First-principles data

At the SCAN level, La5Si3 [No. 140] shows a formation energy of -0.7 eV per atom.
At the r²SCAN level, NbAuZn [No. 129] shows a C11 of 218 GPa, a C12 of 123 GPa, a C13 of 118 GPa, a C33 of 200 GPa, a C44 of 56.3 GPa and a C66 of 18.4 GPa.
According to r²SCAN, inverse spinel Ni2FeS4 [No. 74] has a plasma frequency of 2.44 eV, a Fermi velocity vF (rms) of 3.07 ×10⁵ m/s, an interconnect figure of merit ρλ of 27.1 ×10⁻¹⁶ Ω m², a smallest principal plasma frequency of 2.33 eV, a maximum plasma frequency of 2.53 eV and a ρλ along the most favorable axis of 25.5 ×10⁻¹⁶ Ω m².
According to r2SCAN+rVV10, a film of cubic Ca(111) on cubic Lu2O3(110) has a closest atomic contact across the interface of 2.19 Å and an interfacial dipole of 1.82 eV.